{"compound": "Mg₃PtRu₂Sn₃", "space_group": "P6̄2m, #189", "method": "r²SCAN", "electrons per atom (filled shells, Sn 5p)": 3.0, "band centre from the Fermi level (filled shells, Sn 5p) [eV]": -3.45}
{"compound": "Ag₂BiO₆Te", "space_group": "R3̄, #148", "method": "r²SCAN", "electrons per atom (filled shells, Ag 4d)": 9.8, "band centre from the Fermi level (filled shells, Ag 4d) [eV]": -1.76, "electrons per atom (filled shells, Bi 6s)": 1.6, "band centre from the Fermi level (filled shells, Bi 6s) [eV]": -8.40, "electrons per atom (filled shells, Bi 6p)": 1.2, "band centre from the Fermi level (filled shells, Bi 6p) [eV]": -4.98}
{"compound": "BiIn₂Te₃", "space_group": "Immm, #71", "method": "r²SCAN+rVV10", "electrons per atom (filled shells, Bi 6s)": 2.0, "band centre from the Fermi level (filled shells, Bi 6s) [eV]": -11.21, "electrons per atom (filled shells, Bi 6p)": 2.7, "band centre from the Fermi level (filled shells, Bi 6p) [eV]": -3.65, "electrons per atom (filled shells, In 5s)": 1.6, "band centre from the Fermi level (filled shells, In 5s) [eV]": -4.43}
{"compound": "Ba₃Fe₂MoO₉", "space_group": "P3̄m1, #164", "method": "r²SCAN+U", "electrons per atom (filled shells, Ba 5p)": 5.9, "band centre from the valence band top (filled shells, Ba 5p) [eV]": -10.24, "electrons per atom (filled shells, Fe 3d)": 5.7, "band centre from the valence band top (filled shells, Fe 3d) [eV]": -5.13, "electrons per atom (filled shells, Mo 4d)": 3.4, "band centre from the valence band top (filled shells, Mo 4d) [eV]": -4.13}
{"compound": "BaH₄Pd", "space_group": "Cmcm, #63", "method": "r²SCAN", "electrons per atom (filled shells, Ba 5p)": 6.0, "band centre from the Fermi level (filled shells, Ba 5p) [eV]": -13.20, "electrons per atom (filled shells, Pd 4d)": 9.2, "band centre from the Fermi level (filled shells, Pd 4d) [eV]": -3.71, "electrons per atom (filled shells, H 1s)": 1.3, "band centre from the Fermi level (filled shells, H 1s) [eV]": -4.38}
{"compound": "Cr₂N", "space_group": "P2₁/c, #14", "method": "r²SCAN", "electrons per atom (filled shells, Cr 3d)": 4.8, "band centre from the Fermi level (filled shells, Cr 3d) [eV]": -2.63, "electrons per atom (filled shells, N 2p)": 4.2, "band centre from the Fermi level (filled shells, N 2p) [eV]": -6.26}
{"compound": "BrCsCu₂I₂", "space_group": "P2₁/m, #11", "method": "r²SCAN+rVV10", "electrons per atom (filled shells, Cs 5p)": 6.0, "band centre from the valence band top (filled shells, Cs 5p) [eV]": -8.51, "electrons per atom (filled shells, Cu 3d)": 9.9, "band centre from the valence band top (filled shells, Cu 3d) [eV]": -1.28, "electrons per atom (filled shells, I 5p)": 5.6, "band centre from the valence band top (filled shells, I 5p) [eV]": -2.68}
{"compound": "NaPd6InO8", "space_group": "Pm-3", "method": "r²SCAN", "electrons per atom (filled shells, Pd 4d)": 8.6, "band centre from the Fermi level (filled shells, Pd 4d) [eV]": -3.09, "electrons per atom (filled shells, In 5s)": 0.7, "band centre from the Fermi level (filled shells, In 5s) [eV]": -5.82, "electrons per atom (filled shells, In 5p)": 0.7, "band centre from the Fermi level (filled shells, In 5p) [eV]": -5.32}
{"compound": "Ca₄FeGa₃O₁₀", "space_group": "P2₁/c, #14", "method": "r²SCAN+U", "electrons per atom (filled shells, Fe 3d)": 5.7, "band centre from the valence band top (filled shells, Fe 3d) [eV]": -5.64, "electrons per atom (filled shells, Ga 4s)": 0.5, "band centre from the valence band top (filled shells, Ga 4s) [eV]": -6.18, "electrons per atom (filled shells, Ga 4p)": 0.8, "band centre from the valence band top (filled shells, Ga 4p) [eV]": -3.87}
{"compound": "Au2Sb3Xe2F19", "space_group": "P-1", "method": "r²SCAN+rVV10", "electrons per atom (filled shells, Au 5d)": 9.3, "band centre from the valence band top (filled shells, Au 5d) [eV]": -2.11, "electrons per atom (filled shells, Sb 5s)": 0.6, "band centre from the valence band top (filled shells, Sb 5s) [eV]": -8.76, "electrons per atom (filled shells, Sb 5p)": 0.8, "band centre from the valence band top (filled shells, Sb 5p) [eV]": -5.45}
{"compound": "N₅NbSc₄", "space_group": "Immm, #71", "method": "r²SCAN", "electrons per atom (filled shells, Sc 3d)": 1.5, "band centre from the Fermi level (filled shells, Sc 3d) [eV]": -3.97, "electrons per atom (filled shells, Nb 4d)": 3.3, "band centre from the Fermi level (filled shells, Nb 4d) [eV]": -4.16, "electrons per atom (filled shells, N 2p)": 4.2, "band centre from the Fermi level (filled shells, N 2p) [eV]": -4.27}
{"compound": "B₂Mo₂Sc", "space_group": "P4/mbm, #127", "method": "r²SCAN", "electrons per atom (filled shells, Sc 3d)": 1.9, "band centre from the Fermi level (filled shells, Sc 3d) [eV]": -2.13, "electrons per atom (filled shells, Mo 4d)": 5.2, "band centre from the Fermi level (filled shells, Mo 4d) [eV]": -2.48, "electrons per atom (filled shells, B 2p)": 2.5, "band centre from the Fermi level (filled shells, B 2p) [eV]": -3.65}
{"compound": "Cu₃La₃Zn₈", "space_group": "Immm, #71", "method": "r²SCAN", "electrons per atom (filled shells, Zn 3d)": 9.9, "band centre from the Fermi level (filled shells, Zn 3d) [eV]": -7.44}
{"compound": "CaLaFeO4", "space_group": "I4mm", "method": "r²SCAN+U", "electrons per atom (filled shells, O 2p)": 5.1, "band centre from the valence band top (filled shells, O 2p) [eV]": -2.55}
{"compound": "Cl₇Cu₁₀O₁₆Pb₂Se₄", "space_group": "Cm, #8", "method": "r²SCAN+U+rVV10", "electrons per atom (filled shells, Se 4p)": 2.1, "band centre from the valence band top (filled shells, Se 4p) [eV]": -5.67, "electrons per atom (filled shells, Cl 3p)": 5.6, "band centre from the valence band top (filled shells, Cl 3p) [eV]": -2.18, "electrons per atom (filled shells, O 2p)": 4.9, "band centre from the valence band top (filled shells, O 2p) [eV]": -3.73}
{"compound": "La₂Ni₂Sn₃", "space_group": "Cmcm, #63", "method": "r²SCAN", "electrons per atom (filled shells, La 5d)": 2.3, "band centre from the Fermi level (filled shells, La 5d) [eV]": -2.20, "electrons per atom (filled shells, La 4f)": 0.2, "band centre from the Fermi level (filled shells, La 4f) [eV]": -1.45, "electrons per atom (filled shells, Ni 3d)": 8.9, "band centre from the Fermi level (filled shells, Ni 3d) [eV]": -1.47}